{"formula": "PbLa2I8", "sg": "C2/m", "xc": "r2SCAN+rVV10", "χ (monolayer) [eV]": 3.77, "layer thickness between outermost atomic planes [angstrom]": 4.86, "basal spacing of the crystal [angstrom]": 7.09, "shortest interlayer contact [angstrom]": 4.13}